Calculated properties

Task: estimate the r2SCAN result for CrNi12Cu3 (P4/mmm).
Answer: conventional cell volume (Z = 1) 172.2 Å³ and volume per atom 10.76 Å³

Task: estimate the r2SCAN result for ZrTiPt (I4mm).
Answer: cell volume V (6 atoms) 107.6 Å³ and volume per atom 17.94 Å³

Q: What does LDA give for NaPS3 (Immm)?
A: The unit cell volume is 438.7 Å³ and the number of formula units Z is 4.

Q: What does WC give for Ta2Zr2CN (P3m1)?
A: The conventional cell volume (Z = 1) is 88.57 Å³ and the volume per atom is 14.76 Å³.

Task: estimate the PET-OMAD-S (machine-learned potential) result for MoAs (I4_1md).
Answer: conventional cell volume (8 atoms) 127.0 Å³

Task: estimate the r2SCAN+rVV10 result for Rb3Np2ZrSe6 (C2/m).
Answer: unit cell volume 725.8 Å³ and number of atoms in the cell 24

Task: estimate the LDA result for GaAl3O6 (R-3).
Answer: volume of the unit cell (hexagonal axes) 273.3 Å³ and number of atoms in the cell 30

Q: What does HSE06 give for Au2HgSiS3Se (Cm) (remark: doubtful: it relaxed to a cell whose proportions differ from the given one's by over 8%)?
A: The cell volume V (Z = 2) is 401.7 Å³.

Q: What does MS1 give for MgZnSn2O6 (Imm2)?
A: The cell volume V is 340.1 Å³, the number of atoms in the cell is 20 and the volume per atom is 17.01 Å³.

Task: estimate the r2SCANh result for MgGeTe2 (P3m1).
Answer: conventional cell volume 123.9 Å³, number of formula units Z 1 and volume per atom 30.98 Å³

Task: estimate the r2SCAN result for Ba2SrIn (P4mm).
Answer: unit cell volume (4 atoms) 199.0 Å³

Task: estimate the r2SCAN+U+rVV10 result for MnIn3Cl5 (I4/mcm).
Answer: unit cell volume 974.5 Å³ and number of formula units Z 4